Simulation summary

Task: estimate the r²SCAN result for orthorhombic Ba₆Ag₅Sn [Immm].
Answer: wavelength (dip in reflectance) 610 nm and reflectance (dip in reflectance) 32 %